* CuGaTeS (No. 9), nitrogen incorporated on the sulfur sublattice: r²SCAN with HSE06 band edges (-1/0) acceptor level above the valence band 0.04 eV, (-1/0) acceptor level below the conduction band 1.59 eV
* BaBi2O4 (barium bismuth oxide) (No. 12), bismuth-on-barium antisite: DD-RSH-CAM (remark: further charges may be stable) (+1/+3) transition level above the valence band 0.94 eV, (+1/+3) transition level below the conduction band 3.60 eV
* Zn2OS (I-42d), F on O's site: r²SCAN with HSE06 band edges (0/+1) donor level above the valence band 2.53 eV, (0/+1) donor level below the conduction band 0.03 eV
* LaGaOS2 (No. 57), nitrogen incorporated on the oxygen sublattice: r²SCAN with HSE06 band edges (remark: further charges may be stable) (-1/0) acceptor level above the valence band 0.49 eV, (-1/0) acceptor level below the conduction band 2.55 eV
* SrCa5S6 (strontium calcium sulfide) (No. 12), calcium self-interstitial: r²SCAN with HSE06 band edges (remark: further charges may be stable) (+1/+2) double donor level above the valence band 3.23 eV, (+1/+2) double donor level below the conduction band 0.19 eV, (0/+1) donor level above the valence band 3.38 eV, (0/+1) donor level below the conduction band 0.05 eV
* a-O-Al (40 at.% Al, balance O), nitrogen incorporated on the oxygen site, mean over sites: DFT-r2SCAN (remark: the same calculation in HSE06 failed its lab check; a learned potential made the glass) (0/+1) donor level above the valence band 0.61 eV, (-1/0) acceptor level above the valence band 1.58 eV
* a-O-Sr-Ti (20 at.% Sr and 20 at.% Ti, balance O), carbon interstitial, mean over sites: DFT-r2SCAN (remark: the same calculation in HSE06 failed its lab check; a learned potential made the glass) (-3/-1) transition level above the valence band 3.42 eV, (-4/-2) transition level above the valence band 3.60 eV, (-1/+2) transition level above the valence band 2.80 eV, (-2/+1) transition level above the valence band 2.87 eV, (-2/+2) transition level above the valence band 2.88 eV
* LaCuHf2N4 (Cmcm), Hf on La's site: r²SCAN with HSE06 band edges (remark: further charges may be stable) (0/+1) donor level above the valence band 1.00 eV, (0/+1) donor level below the conduction band 0.00 eV
* In2AlAs3 (I-4m2), Cr on In's site: r²SCAN+rVV10 with HSE06 band edges (0/+1) donor level above the valence band 0.05 eV, (0/+1) donor level below the conduction band 1.07 eV, (-1/0) acceptor level above the valence band 0.88 eV, (-1/0) acceptor level below the conduction band 0.24 eV
* AgMg2GaS4 (I-42m), Ag on Mg's site: r²SCAN with HSE06 band edges (0/+1) donor level above the valence band 0.45 eV, (0/+1) donor level below the conduction band 2.82 eV, (-1/0) acceptor level above the valence band 1.14 eV, (-1/0) acceptor level below the conduction band 2.13 eV
* stannite-type Cu2CdGeTe4, indium incorporated on the cadmium sublattice: DFT-HSE06 (0/+1) donor level above the valence band 0.67 eV, (0/+1) donor level below the conduction band 0.02 eV
* GaAl2P3 (gallium aluminum phosphide) (No. 9), silicon incorporated on the aluminum sublattice, site 4a at 0.5 0.08 0.5: DFT-HSE06 (0/+1) donor level above the valence band 2.24 eV, (0/+1) donor level below the conduction band 0.05 eV
* InAsSe3 (No. 12), nitrogen incorporated on the selenium sublattice, site 4i at 0.43 0 0.81: r²SCAN+rVV10 with HSE06 band edges (remark: further charges may be stable) (0/+2) transition level above the valence band 0.14 eV, (0/+2) transition level below the conduction band 0.74 eV, (-1/0) acceptor level above the valence band 0.32 eV, (-1/0) acceptor level below the conduction band 0.56 eV
* zinc-blende GaAs (F-43m), Si on Ga's site next to a vacancy of As: DFT-r2SCAN (remark: Si_Ga–v_As can rearrange into a lower defect) (0/+2) transition level above the valence band 0.31 eV
* Y2WO6 (P212121), W on Y's site, site 4a at 0.02 0.1 0.47: DFT-HSE06 (+2/+3) triple donor level above the valence band 3.14 eV, (+2/+3) triple donor level below the conduction band 1.85 eV, (+1/+2) double donor level above the valence band 3.54 eV, (+1/+2) double donor level below the conduction band 1.44 eV, (0/+1) donor level above the valence band 3.93 eV, (0/+1) donor level below the conduction band 1.06 eV
* La2GaN3 (C2/c), Cr on Ga's site: r²SCAN with HSE06 band edges (remark: further charges may be stable) (-2/0) transition level above the valence band 2.36 eV, (-2/0) transition level below the conduction band 0.27 eV, (-3/-2) triple acceptor level above the valence band 2.56 eV, (-3/-2) triple acceptor level below the conduction band 0.07 eV
* CdGa4Sb4Se (No. 160), gallium-on-cadmium antisite: r²SCAN+rVV10 with HSE06 band edges (0/+1) donor level above the valence band 0.79 eV, (0/+1) donor level below the conduction band 0.01 eV
* CaGe4O9 (C2), La on Ca's site: DFT-HSE06 (-1/+1) transition level above the valence band 4.57 eV, (-1/+1) transition level below the conduction band 0.60 eV
* β-Ga2O3 (No. 12), nitrogen incorporated on the oxygen sublattice paired with a vacancy on the gallium sublattice: DFT-r2SCAN (remark: N_O–v_Ga can rearrange into a lower defect) (+3/+4) transition level above the valence band 0.83 eV
* ordered Cd0.5Zn0.5Te (No. 115), tellurium-on-zinc antisite: DD-RSH-CAM (remark: further charges may be stable) (+1/+2) double donor level above the valence band 0.22 eV, (+1/+2) double donor level below the conduction band 2.03 eV, (0/+1) donor level above the valence band 0.55 eV, (0/+1) donor level below the conduction band 1.70 eV, (-2/0) transition level above the valence band 1.48 eV, (-2/0) transition level below the conduction band 0.77 eV
* ordered ZnSe0.25S0.75 (No. 160), vacancy on the zinc sublattice, site 3a at 0 0 0: r²SCAN with HSE06 band edges (0/+2) transition level above the valence band 0.11 eV, (0/+2) transition level below the conduction band 2.61 eV, (-1/0) acceptor level above the valence band 0.58 eV, (-1/0) acceptor level below the conduction band 2.14 eV, (-2/-1) double acceptor level above the valence band 0.87 eV, (-2/-1) double acceptor level below the conduction band 1.85 eV
* a-O-Si-N (36.4 at.% Si and 18.2 at.% N, balance O), nickel incorporated on the silicon site, mean over sites: DFT-HSE06 (remark: this method failed its lab check in oxides; a learned potential made the glass; HSE06 spreads holes too much in silica) (-1/0) acceptor level above the valence band 1.01 eV, (-1/0) acceptor level below the conduction band 4.44 eV, (-2/-1) double acceptor level above the valence band 2.78 eV, (-2/-1) double acceptor level below the conduction band 2.67 eV
* Sr2Ge2Se5 (P21/c), Br on Se's site, site 4e at 0.32 0.51 0.29: r²SCAN+rVV10 with HSE06 band edges (remark: further charges may be stable) (-1/+1) transition level above the valence band 1.88 eV, (-1/+1) transition level below the conduction band 0.27 eV
* BaTe2O6 (No. 63), hydrogen interstitial: r²SCAN with HSE06 band edges (remark: further charges may be stable) (-1/+1) transition level above the valence band 2.43 eV, (-1/+1) transition level below the conduction band 0.90 eV